Calculated properties

ordered Hf₀.₅Ti₁.₅Zn (P4mm) | r2SCAN meta-GGA | avg. Bader charge (Hf): 0.21 e | avg. Bader charge (Zn): -1.14 e